{"compound": "In8IrCe2", "space_group": "P4/mmm", "method": "r²SCAN", "stiffness matrix element C11 [GPa]": 132, "stiffness matrix element C12 [GPa]": 33.8, "stiffness matrix element C13 [GPa]": 42.4, "stiffness matrix element C33 [GPa]": 118, "stiffness matrix element C44 [GPa]": 44.1, "stiffness matrix element C66 [GPa]": 38.4}
{"compound": "Ba5InAl5", "space_group": "P-6m2", "method": "r²SCAN", "stiffness matrix element C11 [GPa]": 54.0, "stiffness matrix element C12 [GPa]": 12.7, "stiffness matrix element C13 [GPa]": 17.2, "stiffness matrix element C33 [GPa]": 54.4, "stiffness matrix element C44 [GPa]": 15.2}
{"compound": "Sn5Pt5Nb4", "space_group": "I-4", "method": "r²SCAN", "electronic band gap at the r2SCAN level without SOC [eV]": 0.95}
{"compound": "Zn2GeSiN4", "space_group": "P21", "system": "H interstitial defect (H_{i}), growth conditions most conducive to defect formation", "method": "r2SCAN with HSE06 band edges", "E_form (EF at midgap) [eV]": 1.50}
{"compound": "AlNiLiBr6", "space_group": "P-1", "system": "neutral vacancy on the Al sublattice (V_{Al}), in the aluminum-rich limit", "method": "r²SCAN", "defect formation energy [eV]": 6.25}
{"compound": "Sn4Cu2ZrHf", "space_group": "P4mm", "system": "substitutional Y on the Zr site (Y_{Zr}), 1 out of 4", "method": "rVV10", "remark": "doubtful: it includes the strain energy of another functional's geometry", "substitution energy [eV]": -0.62}
{"compound": "1L-Bi2Te2S/1L-In2Se3-tet", "method": "r2SCAN+rVV10", "interface binding energy [meV/Å^2]": 13.06, "interlayer distance [angstrom]": 3.548}
{"compound": "Ag3AsO4", "space_group": "P-43n", "method": "HSE06 + SOC", "undoped Seebeck coefficient α at 900 K (scattering rate ∝ DOS) [μV K⁻¹]": -670}
{"compound": "Al3MnCa3Si2", "space_group": "P-62m", "method": "r²SCAN", "mean net atomic charge of Ca from Bader analysis [e]": 1.31, "mean net atomic charge of Mn from Bader analysis [e]": -0.82, "mean net atomic charge of Al from Bader analysis [e]": 0.40, "mean net atomic charge of Si from Bader analysis [e]": -2.16}
{"compound": "Sn3ZrSe8", "space_group": "P2/m", "system": "two-dimensional (2D) nanosheet, layer count 2", "method": "r2SCAN+D3(BJ)-ATM", "energy of cleavage [J m⁻²]": 0.25}
{"compound": "spinel MgSc2S4(100) on rhombohedral RbLaO2(10-14)", "method": "r2SCAN+rVV10", "work of separation W_sep [J m⁻²]": 1.03, "shortest interatomic distance across the interface [angstrom]": 1.83, "interfacial dipole [eV]": 1.96}
{"compound": "HgMgSe2", "space_group": "P-4m2", "system": "+1.2% isotropic strain within the (001) plane", "method": "WC", "ΔE vs. the undeformed cell [meV per atom]": 0.895, "half-trace of the in-plane stress tensor (compression negative) [GPa]": 0.455}